When orthorhombic YMgCH in Pnma is calculated with r2SCAN+rVV10, the total magnetic moment per atom is 0.00 μB/atom.

When CoNi2Cu in Pmmm is calculated with r²SCAN, the cell volume per atom is 10.8 Å³/atom.